With r²SCAN, we obtain for SnC (space group P3m1) a ΔEf of 0.69 eV atom⁻¹. With HSE06 + SOC, we obtain for Li6Nb2O7 (space group P-1) a ratio of electrical conductivity to relaxation time at 900 K without doping of 0.0045 ×10¹⁸ per Ω m s.